First-principles data

Compound & Space group & Case & Functional & Remark & Result \\
\hline
Bi$_2$SnSe$_4$ & R$\bar{3}$m, no. 166 & free holes & HSE06+SOC & - & thermopower at 300 K for a doping level of 1e+18 cm⁻³ 518 μV K⁻¹; thermopower at 300 K for a doping level of 1e+19 cm⁻³ 349 μV K⁻¹; thermopower at 300 K for a doping level of 1e+20 cm⁻³ 191 μV K⁻¹; thermopower at 300 K for a doping level of 1e+21 cm⁻³ 75 μV K⁻¹ \\
ScAuGe & P6$_3$mc, no. 186 & free holes & HSE06+SOC & - & thermopower at 300 K for a doping level of 1e+18 cm⁻³ -11 μV K⁻¹; thermopower at 300 K for a doping level of 1e+19 cm⁻³ -10 μV K⁻¹; thermopower at 300 K for a doping level of 1e+20 cm⁻³ 0 μV K⁻¹ \\
Sr$_4$Al$_6$MoO$_{16}$ & I$\bar{4}$m2, no. 119 & free holes & HSE06+SOC & - & thermopower at 300 K for a doping level of 1e+18 cm⁻³ 568 μV K⁻¹; thermopower at 300 K for a doping level of 1e+19 cm⁻³ 370 μV K⁻¹; thermopower at 300 K for a doping level of 1e+20 cm⁻³ 184 μV K⁻¹; thermopower at 300 K for a doping level of 1e+21 cm⁻³ 56 μV K⁻¹ \\
barium calcium tungstate (Ba$_2$CaWO$_6$) & I4/m, no. 87 & free holes & HSE06+SOC & - & thermopower at 300 K for a doping level of 1e+18 cm⁻³ 780 μV K⁻¹; thermopower at 300 K for a doping level of 1e+19 cm⁻³ 582 μV K⁻¹; thermopower at 300 K for a doping level of 1e+20 cm⁻³ 384 μV K⁻¹; thermopower at 300 K for a doping level of 1e+21 cm⁻³ 188 μV K⁻¹ \\
Zr$_2$ON$_2$ & P1, no. 1 & free holes & r2SCAN+SOC & - & thermopower at 300 K for a doping level of 1e+18 cm⁻³ 601 μV K⁻¹; thermopower at 300 K for a doping level of 1e+19 cm⁻³ 404 μV K⁻¹; thermopower at 300 K for a doping level of 1e+20 cm⁻³ 214 μV K⁻¹; thermopower at 300 K for a doping level of 1e+21 cm⁻³ 63 μV K⁻¹ \\
LiH$_2$C$_5$O$_4$ & P$\bar{1}$, no. 2 & free holes & r2SCAN+SOC & The holes are so heavy that they may hop rather than move in bands, which the calculation assumes & thermopower at 300 K for a doping level of 1e+18 cm⁻³ 713 μV K⁻¹; thermopower at 300 K for a doping level of 1e+19 cm⁻³ 514 μV K⁻¹; thermopower at 300 K for a doping level of 1e+20 cm⁻³ 318 μV K⁻¹; thermopower at 300 K for a doping level of 1e+21 cm⁻³ 130 μV K⁻¹ \\
RbZn$_2$(BO$_3$)Cl$_2$ & R32, no. 155 & negative charge carriers (e⁻) & r2SCAN+SOC & - & thermopower at 300 K for a doping level of 1e+18 cm⁻³ -403 μV K⁻¹; thermopower at 300 K for a doping level of 1e+19 cm⁻³ -212 μV K⁻¹; thermopower at 300 K for a doping level of 1e+20 cm⁻³ -68 μV K⁻¹ \\
ordered Ba$_{0.5}$Sr$_{0.5}$Te$_2$ & P4/nbm, no. 125 & free holes & r2SCAN+SOC & The undoped crystal's own electrons and holes change the coefficient by 10 μV/K or more up to 10¹⁸ per cm³ at 600 K and up to 10¹⁹ at 900 K, and the second set's often at heavier doping and lower temperature too. Those values hang on the gap, and on giving electrons and holes the same relaxation time. r2SCAN usually makes a gap too narrow. HSE06 gives these bands a gap of 0.94 eV & thermopower at 300 K for a doping level of 1e+18 cm⁻³ 409 μV K⁻¹; thermopower at 300 K for a doping level of 1e+19 cm⁻³ 218 μV K⁻¹; thermopower at 300 K for a doping level of 1e+20 cm⁻³ 74 μV K⁻¹ \\
Na$_2$MgGeO$_4$ & Pc, no. 7 & negative charge carriers (e⁻) & HSE06+SOC & - & thermopower at 300 K for a doping level of 1e+18 cm⁻³ -380 μV K⁻¹; thermopower at 300 K for a doping level of 1e+19 cm⁻³ -192 μV K⁻¹; thermopower at 300 K for a doping level of 1e+20 cm⁻³ -58 μV K⁻¹ \\
magnesium metasilicate perovskite & - & negative charge carriers (e⁻) & r2SCAN+SOC & - & thermopower at 300 K for a doping level of 1e+18 cm⁻³ -390 μV K⁻¹; thermopower at 300 K for a doping level of 1e+19 cm⁻³ -200 μV K⁻¹; thermopower at 300 K for a doping level of 1e+20 cm⁻³ -62 μV K⁻¹ \\
Ba2Mg2Sb3 & C2/m & holes & r2SCAN+SOC & The undoped crystal's own electrons and holes change the coefficient by 10 μV/K or more up to 10¹⁸ per cm³ at 600 K and up to 10¹⁹ at 900 K, and the second set's often at heavier doping and lower temperature too. Those values hang on the gap, and on giving electrons and holes the same relaxation time. r2SCAN usually makes a gap too narrow. HSE06 gives these bands a gap of 0.68 eV & thermopower at 300 K for a doping level of 1e+18 cm⁻³ 501 μV K⁻¹; thermopower at 300 K for a doping level of 1e+19 cm⁻³ 303 μV K⁻¹; thermopower at 300 K for a doping level of 1e+20 cm⁻³ 114 μV K⁻¹ \\
Ba$_5$Bi$_2$O$_2$ & P4/mmm, no. 123 & free holes & HSE06+SOC & - & thermopower at 300 K for a doping level of 1e+18 cm⁻³ 250 μV K⁻¹; thermopower at 300 K for a doping level of 1e+19 cm⁻³ 105 μV K⁻¹; thermopower at 300 K for a doping level of 1e+20 cm⁻³ 50 μV K⁻¹ \\
K$_4$P$_3$ & Cmcm, no. 63 & negative charge carriers (e⁻) & r2SCAN+SOC & The undoped crystal's own electrons and holes change the coefficient by 10 μV/K or more up to 10²⁰ per cm³ at 300 K, up to 10²¹ at 600 K and up to 10²¹ at 900 K, and the second set's often at heavier doping and lower temperature too. Those values, of which some even have their sign reversed, hang on the overlap, and on giving electrons and holes the same relaxation time. r2SCAN can close a real gap. HSE06 gives these bands no gap & thermopower at 300 K for a doping level of 1e+21 cm⁻³ 2 μV K⁻¹ \\
AgMg$_2$AlTe$_4$ & I$\bar{4}$2m, no. 121 & negative charge carriers (e⁻) & HSE06+SOC & - & thermopower at 300 K for a doping level of 1e+18 cm⁻³ -268 μV K⁻¹; thermopower at 300 K for a doping level of 1e+19 cm⁻³ -103 μV K⁻¹; thermopower at 300 K for a doping level of 1e+20 cm⁻³ -41 μV K⁻¹ \\
Sr3Sn2O7 & Cmcm & holes & r2SCAN+SOC & The holes are so heavy that they may hop rather than move in bands, which the calculation assumes & thermopower at 300 K for a doping level of 1e+18 cm⁻³ 761 μV K⁻¹; thermopower at 300 K for a doping level of 1e+19 cm⁻³ 563 μV K⁻¹; thermopower at 300 K for a doping level of 1e+20 cm⁻³ 365 μV K⁻¹; thermopower at 300 K for a doping level of 1e+21 cm⁻³ 170 μV K⁻¹ \\
CuMg$_2$InSe$_4$ & Cm, no. 8 & free holes & r2SCAN+SOC & The undoped crystal's own electrons and holes change the coefficient by 10 μV/K or more up to 10¹⁸ per cm³ at 300 K, up to 10¹⁹ at 600 K and up to 10²⁰ at 900 K, and the second set's often at heavier doping and lower temperature too. Those values, of which some even have their sign reversed, hang on the gap, and on giving electrons and holes the same relaxation time. r2SCAN usually makes a gap too narrow. HSE06 gives these bands a gap of 1.02 eV & thermopower at 300 K for a doping level of 1e+18 cm⁻³ 551 μV K⁻¹; thermopower at 300 K for a doping level of 1e+19 cm⁻³ 390 μV K⁻¹; thermopower at 300 K for a doping level of 1e+20 cm⁻³ 197 μV K⁻¹; thermopower at 300 K for a doping level of 1e+21 cm⁻³ 58 μV K⁻¹ \\
KZnB3O6 & P-1 & electrons & HSE06+SOC & - & thermopower at 300 K for a doping level of 1e+18 cm⁻³ -425 μV K⁻¹; thermopower at 300 K for a doping level of 1e+19 cm⁻³ -232 μV K⁻¹; thermopower at 300 K for a doping level of 1e+20 cm⁻³ -79 μV K⁻¹ \\
Ca$_5$Si$_2$N$_6$ & C2/c, no. 15 & free holes & HSE06+SOC & - & thermopower at 300 K for a doping level of 1e+18 cm⁻³ 560 μV K⁻¹; thermopower at 300 K for a doping level of 1e+19 cm⁻³ 362 μV K⁻¹; thermopower at 300 K for a doping level of 1e+20 cm⁻³ 174 μV K⁻¹; thermopower at 300 K for a doping level of 1e+21 cm⁻³ 51 μV K⁻¹ \\
Bi$_2$MgO$_4$ & C2/m, no. 12 & negative charge carriers (e⁻) & HSE06+SOC & - & thermopower at 300 K for a doping level of 1e+18 cm⁻³ -432 μV K⁻¹; thermopower at 300 K for a doping level of 1e+19 cm⁻³ -239 μV K⁻¹; thermopower at 300 K for a doping level of 1e+20 cm⁻³ -83 μV K⁻¹ \\
Cs$_3$PtH$_5$ & P4/mbm, no. 127 & negative charge carriers (e⁻) & r2SCAN+SOC & - & thermopower at 300 K for a doping level of 1e+18 cm⁻³ -546 μV K⁻¹; thermopower at 300 K for a doping level of 1e+19 cm⁻³ -349 μV K⁻¹; thermopower at 300 K for a doping level of 1e+20 cm⁻³ -163 μV K⁻¹; thermopower at 300 K for a doping level of 1e+21 cm⁻³ -45 μV K⁻¹ \\
YCuSnSeS$_2$ & Cmcm, no. 63 & free holes & r2SCAN+SOC & The undoped crystal's own electrons and holes change the coefficient by 10 μV/K or more up to 10¹⁸ per cm³ at 900 K, and the second set's often at heavier doping and lower temperature too. Those values hang on the gap, and on giving electrons and holes the same relaxation time. r2SCAN usually makes a gap too narrow & thermopower at 300 K for a doping level of 1e+18 cm⁻³ 638 μV K⁻¹; thermopower at 300 K for a doping level of 1e+19 cm⁻³ 441 μV K⁻¹; thermopower at 300 K for a doping level of 1e+20 cm⁻³ 249 μV K⁻¹; thermopower at 300 K for a doping level of 1e+21 cm⁻³ 70 μV K⁻¹ \\
LiSr$_2$SiO$_4$F & P2$_1$/m, no. 11 & free holes & HSE06+SOC & - & thermopower at 300 K for a doping level of 1e+18 cm⁻³ 668 μV K⁻¹; thermopower at 300 K for a doping level of 1e+19 cm⁻³ 470 μV K⁻¹; thermopower at 300 K for a doping level of 1e+20 cm⁻³ 273 μV K⁻¹; thermopower at 300 K for a doping level of 1e+21 cm⁻³ 98 μV K⁻¹ \\
BaAg$_2$GeSe$_4$ & I222, no. 23 & negative charge carriers (e⁻) & r2SCAN+SOC & The undoped crystal's own electrons and holes change the coefficient by 10 μV/K or more up to 10¹⁸ per cm³ at 600 K and up to 10¹⁹ at 900 K, and the second set's often at heavier doping and lower temperature too. Those values hang on the gap, and on giving electrons and holes the same relaxation time. r2SCAN usually makes a gap too narrow. HSE06 gives these bands a gap of 0.93 eV & thermopower at 300 K for a doping level of 1e+18 cm⁻³ -396 μV K⁻¹; thermopower at 300 K for a doping level of 1e+19 cm⁻³ -209 μV K⁻¹; thermopower at 300 K for a doping level of 1e+20 cm⁻³ -80 μV K⁻¹; thermopower at 300 K for a doping level of 1e+21 cm⁻³ -39 μV K⁻¹ \\
SrZn$_2$O$_3$ & Immm, no. 71 & negative charge carriers (e⁻) & HSE06+SOC & - & thermopower at 300 K for a doping level of 1e+18 cm⁻³ -342 μV K⁻¹; thermopower at 300 K for a doping level of 1e+19 cm⁻³ -159 μV K⁻¹; thermopower at 300 K for a doping level of 1e+20 cm⁻³ -44 μV K⁻¹ \\